Calculated properties

| Formula | Symmetry | Functional | Result |
|---|---|---|---|
| Hf$_{3}$Cu$_{2}$ | I4/mmm | r²SCAN | ratio of absorption cross-section to particle volume for a small sphere suspended in water at wavelengths of 400 to 700 nm 14 μm²/μm³; ratio of absorption cross-section to particle volume for a small sphere suspended in water at wavelengths of 700 to 1350 nm 6.4 μm²/μm³ |
| Y2HgI6 | P-31m | r²SCAN+rVV10 | m$_{e}$* (∥ ab) 1.1 m_e; electron effective mass along c 1.3 m_e |